Simulation summary

La5Ru2In (space group I4/mcm); r2SCAN meta-GGA; La-5d N(EF) per eV per La atom: 0.97; La-4f N(EF) per eV per La atom: 0.099; Ru-4d N(EF) per eV per Ru atom: 0.33; In-5s N(EF) per eV per In atom: 0.031; In-5p N(EF) per eV per In atom: 0.61
GdY7O12 (space group I212121); r2SCAN meta-GGA; magnetization M: 0.3 μB/atom
TiVSnS6 (space group R3); BEEF-vdW; mean atomic volume: 23 Å^3/atom
Sc8As3Te4S (space group R-3m), neutral vacant arsenic site (VAs), 32-atom simulation cell, with respect to the elemental phases; PET-MAD-S 1.6 (machine-learned potential); E_f: 4.1 eV
wurtzite GaAs (space group P63mc); MGGAC; calculated Eg: 1.8 eV; vs experimental value: GaAs (cubic, F-43m): band gap = 1.42 eV (direct)
UH4C8O6 (space group P-1); r2SCAN+rVV10; highest lattice vibrational frequency: 3205 cm^-1; DOS-weighted average phonon frequency ωav: 883 cm^-1; equivalent Debye temperature for the first phonon frequency moment: 1693 K; largest phonon band gap: 1544 cm^-1; zero-point vibrational energy: 164.2 meV/atom; constant-volume specific heat capacity at 298 K: 0.510 J/g·K
Pb4SiGe3 (space group P3m1); r2SCAN+SOC; N(E) within ~0.2 eV of EF: 0.162 states/eV per atom
CrMn4Co10Si5 (space group R-3m); r2SCAN meta-GGA; closest Co–Si contact distance: 2.41 angstrom; closest Mn–Co contact distance: 2.41 angstrom; closest Cr–Co contact distance: 2.42 angstrom
NiAs-type IrSn (space group P63/mmc), calculated at 600 K; r2SCAN meta-GGA (remark: metallic, and in good metals electrons carry most of the heat; by r2SCAN, their part is 75 W/(m K) at 300 K; the lattice part leaves out scattering by electrons, so may be too high); lattice thermal conductivity (kL): 3.3 W/(m K); kL (no isotope scattering): 3.3 W/(m K); lattice contribution to the thermal conductivity with 100 nm grains: 2.7 W/(m K); lattice heat diffusivity: 1.6 mm²/s; volumetric specific heat at constant volume: 2.11 MJ/(m³ K); heat-capacity-weighted anharmonic phonon linewidth as a percentage of frequency: 3.4
Na4AlGaF10 (space group C2/m); HSE06 hybrid DFT; ρ: 3.062 g cm⁻³; mean nearest-neighbour distance: 1.966 angstrom; unit cell dimension a: 6.536 angstrom; b-axis lattice constant: 10.28 angstrom; lattice parameter c: 6.554 angstrom; cell angle beta (conventional cell): 111.1 deg
Zn0.857Sn0.143Se (space group F-43m), random solid solution; HSE06 hybrid DFT (remark: The cell didn't keep the structure that is given, since its atoms moved up to 1.5 Å from their sites, so its values are those of a distorted form); calculated Eg: 1.4 eV
MgBi4O8 (space group P1), substitutional selenium impurity at the bismuth site (SeBi) (site 3 of 4), 1 out of 8; r2SCAN meta-GGA; unit cell dimension a: 5.910 angstrom; b-axis lattice constant: 5.974 angstrom; lattice parameter c: 6.863 angstrom; mean dopant-site bond length (CN = 6): 2.391 angstrom; volumetric strain based on volume per atom: 2.274 %
diyttrium triselenide (space group P-3m1), shear strain of +2.25% between the [1-100] and [0001] directions; HSE06 hybrid DFT; onset of the high-absorption region (α ≥ 10/μm): 2.764 eV; spectral reflectance at 589 nm: 27.84 %; n at 589 nm: 3.234; Im(ñ) at 589 nm: 0.001; n at 193 nm: 2.087; Im(ñ) at 193 nm: 2.208
Cu2Sc2O5 (space group Pna21); r2SCAN+U; largest atom-resolved magnetic moment: 0.67 μ_B; magnetization: 0.00 T; energy advantage of parallel spin alignment over the best alternative arrangement: -1 meV per magnetic atom
La2Mg15Al2 (space group R-3m); r2SCAN meta-GGA; reflectivity (450 nm): 71 %; reflectivity (550 nm): 74 %; reflectivity (633 nm): 76 %; reflectivity (650 nm): 76 %
YBiO4 (space group P21/c), holes; r2SCAN+SOC (remark: The undoped crystal's own electrons and holes change the coefficient by 10 μV/K or more up to 10¹⁸ per cm³ at 900 K, and the second set's often at heavier doping and lower temperature too. Those values hang on the gap, and on giving electrons and holes the same relaxation time. r2SCAN usually makes a gap too narrow. HSE06 gives these bands a gap of 2.29 eV; The holes are so heavy that they may hop rather than move in bands, which the calculation assumes); maximum PF/τ at 300 K: 10 ×10¹⁰ W/(m K² s); maximum PF/τ at 600 K: 16 ×10¹⁰ W/(m K² s); maximum PF/τ at 900 K: 18 ×10¹⁰ W/(m K² s)
YMgNi (space group P-62m); r2SCAN meta-GGA; L* (CIELAB colour): 83; CIELAB red-green coordinate a*: -2; colour coordinate b*: 3; C*ab: 4
Na3Dy2HoS6 (space group C2/m); r2SCAN meta-GGA; average QTAIM atomic volume of Na: 9.3 Å3; average QTAIM atomic volume of Dy: 15.5 Å3; average QTAIM atomic volume of Ho: 15.1 Å3; average QTAIM atomic volume of S: 32.6 Å3
Mn4Ni15Si (space group P4/mmm); r2SCAN meta-GGA; magnetization: 1.21 T; spin polarization P at the Fermi energy: -33 %
CrGa (space group Pm-3m); MS0; N(E) within ~0.4 eV of EF: 0.437 states/eV per atom; largest atomic spin magnetic moment: 3.443 μ_B
WRuIr2 (space group Ama2); r2SCAN meta-GGA; principal EFG component Vzz at the W site: -7.58 ×10²¹ V/m²; principal EFG component Vzz at the Ru site: -4.73 ×10²¹ V/m²; asymmetry parameter η of the Ru EFG tensor: 0.05; magnitude of the Ru quadrupole coupling constant: 52.7 MHz; position of the highest-frequency peak in the ruthenium NQR spectrum: 15.8 MHz
Sr2Cr3O8 (space group P-1); r2SCAN+U; magnetization M: 0.5 μB/atom
LaRu2GeP (space group I4mm), biaxially strained by -1% in the (001) plane; r2SCAN meta-GGA; lowest zone-center optical phonon frequency (negative if imaginary): 112.6 cm^-1
CoNi2Ga4 (space group I4/mmm); r2SCAN meta-GGA; mean atomic volume: 13 Å^3/atom